Formula  Symmetry  Method  Average of the 4 shortest interatomic distances from the Zn site [Å]
Zn2GeSn3O6  Cm  DFT-HSE06  2.115